| crystal | space group | method | magnitude of d_33 along [001] [pC/N] |
|---|---|---|---|
| B3 calcium selenide | - | r2SCAN+rVV10, for one domain at 0 K | 0.0 |
| samarium gallium sulfide (Sm3GaS6) | Cmc21 | r2SCAN, for one domain at 0 K | 1.2 |